Simulation summary

ordered CaSe0.8Te0.2 [Immm] by r2SCAN (remark: doubtful) → conduction-band effective mass 0.40 m0
Fe2Mn0.75V0.25Al [I4/mmm], random alloy by r2SCAN (remark: The cell didn't keep the structure that is given, since it was strained by 11%, so its values are those of a distorted form) → average Fe–Mn bond length 2.66 Å, average Fe–V bond length 2.65 Å, average Mn–Al bond length 2.57 Å, average V–Al bond length 2.59 Å
CsKMnI4 [P2_1/m] by r2SCAN+U+rVV10 → conduction-band effective mass 19.00 m0
Bi2NiGaO6 [R3] by r2SCAN+U and HSE06 → ω_LO,max 623 cm^-1